Compound	Symmetry	Theory	Mean imaginary part of the interband dielectric function from 800 to 2500 nm
rhombohedral Ba<sub>8</sub>Rh<sub>3</sub>Pt	R-3m	r²SCAN+rVV10	13
tetragonal Ni<sub>2</sub>IrSi	P4/mmm	DFT-r2SCAN	51